First-principles data

Within DFT-r2SCAN, Ba2Rh4BiSb3 (P-4m2) is found to have a Bi 6p orbital occupancy per atom of 3.4, an EF-referenced center of mass of the occupied Bi 6p partial DOS of -3.31 eV, a Sb 5s orbital occupancy per atom of 1.6, an EF-referenced center of mass of the occupied Sb 5s partial DOS of -9.84 eV, a Sb 5p orbital occupancy per atom of 3.6 and an EF-referenced center of mass of the occupied Sb 5p partial DOS of -3.44 eV.